Ag₃NiPd₃O₈ [C2/m, monoclinic]
functional: r²SCAN+U
Drude plasma frequency: 2.71 eV
square root of the mean-square Fermi velocity: 3.87 ×10⁵ m/s
ρ_0λ product: 26.5 ×10⁻¹⁶ Ω m²
smallest principal plasma frequency: 1.56 eV
ω_p,max: 3.43 eV
resistivity scaling figure of merit ρλ for the best axis: 16.9 ×10⁻¹⁶ Ω m²

In4Sn2Bi [R-3m]
functional: r²SCAN
Drude plasma frequency: 7.85 eV
square root of the mean-square Fermi velocity: 12.0 ×10⁵ m/s
ρ_0λ product: 10.1 ×10⁻¹⁶ Ω m²
smallest principal plasma frequency: 7.16 eV
ω_p,max: 8.17 eV
resistivity scaling figure of merit ρλ for the best axis: 9.10 ×10⁻¹⁶ Ω m²

Sr3FeSb2O9 [C2/m]
functional: r²SCAN+U
Drude plasma frequency: 0.66 eV
square root of the mean-square Fermi velocity: 1.91 ×10⁵ m/s
ρ_0λ product: 422 ×10⁻¹⁶ Ω m²
smallest principal plasma frequency: 0.57 eV
ω_p,max: 0.71 eV
resistivity scaling figure of merit ρλ for the best axis: 265 ×10⁻¹⁶ Ω m²

LiZn₁₃ [Fm-3c, cubic]
functional: r²SCAN
Drude plasma frequency: 3.93 eV
square root of the mean-square Fermi velocity: 9.58 ×10⁵ m/s
ρ_0λ product: 31.0 ×10⁻¹⁶ Ω m²

CaNiRuB₂ [I-4m2, tetragonal]
functional: r²SCAN
Drude plasma frequency: 2.01 eV
square root of the mean-square Fermi velocity: 3.93 ×10⁵ m/s
ρ_0λ product: 51.4 ×10⁻¹⁶ Ω m²
smallest principal plasma frequency: 0.68 eV
ω_p,max: 2.41 eV
resistivity scaling figure of merit ρλ for the best axis: 36.2 ×10⁻¹⁶ Ω m²

PdAs2 [Pnnm]
functional: r²SCAN
Drude plasma frequency: 3.46 eV
square root of the mean-square Fermi velocity: 5.85 ×10⁵ m/s
ρ_0λ product: 25.9 ×10⁻¹⁶ Ω m²
smallest principal plasma frequency: 3.11 eV
ω_p,max: 3.68 eV
resistivity scaling figure of merit ρλ for the best axis: 23.1 ×10⁻¹⁶ Ω m²

SrAg3Al2 [Cmcm]
functional: r²SCAN
Drude plasma frequency: 3.88 eV
square root of the mean-square Fermi velocity: 5.82 ×10⁵ m/s
ρ_0λ product: 20.6 ×10⁻¹⁶ Ω m²
smallest principal plasma frequency: 3.61 eV
ω_p,max: 4.34 eV
resistivity scaling figure of merit ρλ for the best axis: 17.4 ×10⁻¹⁶ Ω m²

K2TlBi [Pbcm]
functional: r²SCAN+rVV10
Drude plasma frequency: 0.78 eV
square root of the mean-square Fermi velocity: 1.66 ×10⁵ m/s
ρ_0λ product: 158 ×10⁻¹⁶ Ω m²
smallest principal plasma frequency: 0.39 eV
ω_p,max: 0.98 eV
resistivity scaling figure of merit ρλ for the best axis: 108 ×10⁻¹⁶ Ω m²

Ca₄RhAu₃ [R-3m, rhombohedral]
functional: r²SCAN
Drude plasma frequency: 5.56 eV
square root of the mean-square Fermi velocity: 6.86 ×10⁵ m/s
ρ_0λ product: 12.3 ×10⁻¹⁶ Ω m²
smallest principal plasma frequency: 5.47 eV
ω_p,max: 5.60 eV
resistivity scaling figure of merit ρλ for the best axis: 12.2 ×10⁻¹⁶ Ω m²

PtCrRhO6 [P-31c]
functional: r²SCAN
Drude plasma frequency: 1.60 eV
square root of the mean-square Fermi velocity: 1.34 ×10⁵ m/s
ρ_0λ product: 28.7 ×10⁻¹⁶ Ω m²
smallest principal plasma frequency: 1.08 eV
ω_p,max: 1.81 eV
resistivity scaling figure of merit ρλ for the best axis: 23.5 ×10⁻¹⁶ Ω m²

CoPd₉Cu₂ [P4/mmm, tetragonal]
functional: r²SCAN
Drude plasma frequency: 5.67 eV
square root of the mean-square Fermi velocity: 4.36 ×10⁵ m/s
ρ_0λ product: 8.43 ×10⁻¹⁶ Ω m²
smallest principal plasma frequency: 5.37 eV
ω_p,max: 5.82 eV
resistivity scaling figure of merit ρλ for the best axis: 8.17 ×10⁻¹⁶ Ω m²

La₄GaBiO [Cmcm, orthorhombic]
functional: r²SCAN+rVV10
Drude plasma frequency: 2.10 eV
square root of the mean-square Fermi velocity: 2.75 ×10⁵ m/s
ρ_0λ product: 33.1 ×10⁻¹⁶ Ω m²
smallest principal plasma frequency: 1.68 eV
ω_p,max: 2.46 eV
resistivity scaling figure of merit ρλ for the best axis: 24.1 ×10⁻¹⁶ Ω m²

MgIn4SnS8 [R3m]
functional: r²SCAN
Drude plasma frequency: 1.53 eV
square root of the mean-square Fermi velocity: 2.96 ×10⁵ m/s
ρ_0λ product: 85.2 ×10⁻¹⁶ Ω m²
smallest principal plasma frequency: 1.45 eV
ω_p,max: 1.67 eV
resistivity scaling figure of merit ρλ for the best axis: 74.0 ×10⁻¹⁶ Ω m²

Cu₃Zn₇ [C2/m, monoclinic]
functional: r²SCAN
Drude plasma frequency: 9.09 eV
square root of the mean-square Fermi velocity: 14.1 ×10⁵ m/s
ρ_0λ product: 8.60 ×10⁻¹⁶ Ω m²
smallest principal plasma frequency: 8.86 eV
ω_p,max: 9.22 eV
resistivity scaling figure of merit ρλ for the best axis: 8.30 ×10⁻¹⁶ Ω m²

Hf₈C₄ON₃ [R-3m, rhombohedral]
functional: r²SCAN
Drude plasma frequency: 5.30 eV
square root of the mean-square Fermi velocity: 7.59 ×10⁵ m/s
ρ_0λ product: 14.1 ×10⁻¹⁶ Ω m²
smallest principal plasma frequency: 4.75 eV
ω_p,max: 5.55 eV
resistivity scaling figure of merit ρλ for the best axis: 12.8 ×10⁻¹⁶ Ω m²

CaLaCu₂ [Fm-3m, cubic]
functional: r²SCAN
Drude plasma frequency: 4.40 eV
square root of the mean-square Fermi velocity: 4.92 ×10⁵ m/s
ρ_0λ product: 13.1 ×10⁻¹⁶ Ω m²